Simulation summary

At the r2SCAN meta-GGA level, monoclinic Au6 Ba2 Pt1 Zn1 [C2/m] shows a number of 5p electrons per barium atom in filled states of 6.0, a Ba 5p-band center vs. EF (occupied states) of -14.04 eV, a number of 5d electrons per platinum atom in filled states of 9.3, a Pt 5d-band center vs. EF (occupied states) of -2.77 eV, a number of 5d electrons per gold atom in filled states of 9.8 and an Au 5d-band center vs. EF (occupied states) of -4.68 eV.